Computed values

crystal	space group	functional	result
Zr3Mo3N4	R32	HSE06	unit-cell volume (hexagonal axes, Z = 3) 374.3 Å³
Co6RuPtC2	No. 123	MACE-MPA-0 (machine-learned potential)	volume of the unit cell (10 atoms) 105.7 Å³
beta-BaZn2P2	-	PBEsol	volume of the unit cell (Z = 2) 203.9 Å³
Ag2CdGeS3Se	No. 8	PBEsol	volume of the unit cell 368.7 Å³; number of formula units Z 2
TaW2Ti4Cr2	C2/m	r2SCAN	conventional cell volume (Z = 2) 277.8 Å³
CuAu-ordered CuAlSe2	-	r2SCAN+rVV10	cell volume V 85.32 Å³; number of formula units Z 1; volume per atom 21.33 Å³
calcite-type InBO3	R-3c	r2SCANh	cell volume (hexagonal axes) 312.0 Å³; number of formula units Z 6; volume per atom 10.40 Å³
Bi2Sc2In2S9	P21/m	r2SCAN+rVV10	unit-cell volume 694.2 Å³; number of formula units Z 2; volume per atom 23.14 Å³
MgPtCuIn	No. 216	optPBE-vdW	unit cell volume (Z = 4) 270.4 Å³
Ag3NbSe2S2	No. 35	r2SCAN+rVV10	volume of the conventional unit cell 443.0 Å³; number of formula units Z 2
CsTiF3	No. 221	PET-OMat-S (machine-learned potential)	cell volume (5 atoms) 82.69 Å³
NaSc(SeO3)2	No. 62	PBEsol	conventional cell volume (Z = 4) 570.0 Å³